Calculated properties

- In₂AlGaS₂TeSe in Pm: DFT-LDA hole eff. mass (directional harmonic avg.) 0.481 m_0, mixing energy relative to In₂Ga₂S₂TeSe and In₂Al₂S₂TeSe in the Pm structure -3.348 meV per atom